Simulation summary

crystal; symmetry; functional; magnetic moment per formula unit [μB]
Cu2HgGeTe2Se2; #5; DFT-r2SCAN; 0.00
KAcTe2; R-3m; r2SCAN+rVV10; 0.00
KWO3(OH)·H2O; P21; r2SCAN+rVV10; 0.00
A-site-ordered perovskite EuCu3Mn4O12; -; r2SCAN+U; 3.63